Calculated properties

When BeAlB (110) [No. 216] is calculated with RPBE, the CO adsorption energy using the revised PBE functional of Hammer, Hansen and Nørskov is -1.34 eV. When MnGe₂F₆ [No. 15] is calculated with r²SCAN+U, the conduction-band effective mass at 16° from [101] is 0.86 m₀, the effective electron mass in the b direction is 1.6 m₀ and the conduction-band effective mass at 13° from [101̄] is 2.6 m₀. We ran r2SCAN on TmRhAl [No. 62] and found that its resistivity–mean free path product along the worst axis is 50.5 ×10⁻¹⁶ Ω m². We ran HSE06 on Zn₂Al₃CrO₈ [No. 166] and found that its theoretical band gap is 5.19 eV. When K₂LiNbO₄ [No. 82] is calculated with HSE06, the theoretical band gap is 6.13 eV. We ran r2SCAN on Zr₇Ru₃ [No. 186] and found that its n(Zr 4d) per atom summed over filled states is 3.0, its centroid of the occupied Zr 4d PDOS (EF = 0) is -1.91 eV, its n(Ru 4d) per atom summed over filled states is 7.4 and its centroid of the occupied Ru 4d PDOS (EF = 0) is -2.65 eV. We ran G0W0+BSE on La₂TaNbO₈ [No. 5] (remark: doubtful) and found that its binding energy of the lowest zero-momentum exciton is 1.047 eV, its E_opt (first bright exciton) is 5.589 eV and its 589 nm refractive index with excitonic contributions included is 2.133. When Cd₂Al₄Cr₃Te₁₂ [No. 12] (scheme: MBD-FI, parts: layers) is calculated with HSE06+TS (on r²SCAN+rVV10's structures), the E_exf (HSE06+TS) is 17.1 meV Å⁻².